According to r2SCAN, Au3InBiSb (space group P21/m, No. 11) has a distance to the convex hull of 43 meV atom⁻¹, an E_coh per atom of 2.99 eV per atom, a density of states at the Fermi energy of 0.37 per eV per atom, a band value of the electronic specific heat coefficient of 5.28 mJ/(mol K²), a ρ of 11.82 g/cc and a formation enthalpy with spin-orbit coupling of -0.063 eV per atom. According to r2SCAN, SrMg5Ag2 (space group Immm, No. 71) has a distance to the convex hull of 26 meV atom⁻¹, an E_coh per atom of 2.16 eV per atom, a density of states at the Fermi energy of 0.50 per eV per atom, a band value of the electronic specific heat coefficient of 9.36 mJ/(mol K²) and a ρ of 3.60 g/cc. At the r2SCAN level, MnPd4Cu3 (space group P4/mmm, No. 123) shows a distance to the convex hull of 0.0 meV atom⁻¹, an E_coh per atom of 4.17 eV per atom, a density of states at the Fermi energy of 0.23 per eV per atom, a band value of the electronic specific heat coefficient of 4.32 mJ/(mol K²) and a ρ of 10.22 g/cc. According to r²SCAN+rVV10, La4CoN (space group C2/m, No. 12) has a distance to the convex hull of 93 meV atom⁻¹, an E_coh per atom of 4.92 eV per atom, a density of states at the Fermi energy of 0.73 per eV per atom, a band value of the electronic specific heat coefficient of 10.32 mJ/(mol K²) and a ρ of 6.20 g/cc. According to r2SCAN, Tl2ZnNp3O12 (space group C2/m, No. 12) has a distance to the convex hull of 79 meV atom⁻¹, an E_coh per atom of 5.22 eV per atom, a density of states at the Fermi energy of 0.57 per eV per atom, a band value of the electronic specific heat coefficient of 24.1 mJ/(mol K²), a ρ of 7.34 g/cc and a formation enthalpy with spin-orbit coupling of -2.325 eV per atom. According to r2SCAN, LuMn6Ge6 (space group P6/mmm, No. 191) has a distance to the convex hull of 2 meV atom⁻¹, an E_coh per atom of 3.90 eV per atom, a density of states at the Fermi energy of 0.24 per eV per atom, a band value of the electronic specific heat coefficient of 7.3 mJ/(mol K²) and a ρ of 8.37 g/cc. According to r²SCAN+rVV10, GdLuSb2 (space group R-3m, No. 166) has a distance to the convex hull of 2 meV atom⁻¹, an E_coh per atom of 4.90 eV per atom, a density of states at the Fermi energy of 0.12 per eV per atom, a band value of the electronic specific heat coefficient of 1.16 mJ/(mol K²), a ρ of 8.26 g/cc and a formation enthalpy with spin-orbit coupling of -1.288 eV per atom. According to r2SCAN, HfTi2Zn (space group P4/mmm, No. 123) has a distance to the convex hull of 56 meV atom⁻¹, an E_coh per atom of 4.39 eV per atom, a density of states at the Fermi energy of 0.79 per eV per atom, a band value of the electronic specific heat coefficient of 7.48 mJ/(mol K²), a ρ of 8.06 g/cc and a formation enthalpy with spin-orbit coupling of -0.091 eV per atom. At the r2SCAN level, Pd2InSn (space group Imma) shows a distance to the convex hull of 69 meV atom⁻¹, an E_coh per atom of 3.93 eV per atom, a density of states at the Fermi energy of 0.28 per eV per atom, a band value of the electronic specific heat coefficient of 2.60 mJ/(mol K²), a ρ of 9.91 g/cc and a formation enthalpy with spin-orbit coupling of -0.464 eV per atom. At the r2SCAN level, CeBePuN3 (space group P21/m, No. 11) shows a distance to the convex hull of 66 meV atom⁻¹, an E_coh per atom of 5.64 eV per atom, a density of states at the Fermi energy of 0.77 per eV per atom, a band value of the electronic specific heat coefficient of 10.92 mJ/(mol K²), a ρ of 8.81 g/cc and a formation enthalpy with spin-orbit coupling of -1.429 eV per atom. According to r2SCAN, YCuAu4Zn2 (space group R-3m, No. 166) has a distance to the convex hull of 63 meV atom⁻¹, an E_coh per atom of 3.50 eV per atom, a density of states at the Fermi energy of 0.37 per eV per atom, a band value of the electronic specific heat coefficient of 6.96 mJ/(mol K²), a ρ of 12.56 g/cc and a formation enthalpy with spin-orbit coupling of -0.429 eV per atom. At the r2SCAN level, Cu2AgZn (space group Pmmn, No. 59) shows a distance to the convex hull of 74 meV atom⁻¹, an E_coh per atom of 3.02 eV per atom, a density of states at the Fermi energy of 0.25 per eV per atom, a band value of the electronic specific heat coefficient of 2.32 mJ/(mol K²) and a ρ of 9.28 g/cc. At the r2SCAN level, Sc8Ni2Al (space group C2/m) shows a distance to the convex hull of 74 meV atom⁻¹, an E_coh per atom of 4.33 eV per atom, a density of states at the Fermi energy of 0.81 per eV per atom, a band value of the electronic specific heat coefficient of 21.0 mJ/(mol K²) and a ρ of 3.61 g/cc. At the r²SCAN+U level, Fe3SnV2(PO4)6 (space group P1, No. 1) shows a distance to the convex hull of 53 meV atom⁻¹, a density of states at the Fermi energy of 0.25 per eV per atom, a band value of the electronic specific heat coefficient of 20.9 mJ/(mol K²), a ρ of 3.63 g/cc and a formation enthalpy with spin-orbit coupling of -2.290 eV per atom. According to r2SCAN, Zr5Ru4Pt (space group P4/mmm, No. 123) has a distance to the convex hull of 65 meV atom⁻¹, an E_coh per atom of 6.68 eV per atom, a density of states at the Fermi energy of 0.61 per eV per atom, a band value of the electronic specific heat coefficient of 14.5 mJ/(mol K²), a ρ of 9.97 g/cc and a formation enthalpy with spin-orbit coupling of -0.749 eV per atom. According to r2SCAN, Zr2AgZn (space group P4/mmm, No. 123) has a distance to the convex hull of 83 meV atom⁻¹, an E_coh per atom of 4.07 eV per atom, a density of states at the Fermi energy of 0.81 per eV per atom, a band value of the electronic specific heat coefficient of 7.60 mJ/(mol K²) and a ρ of 7.75 g/cc.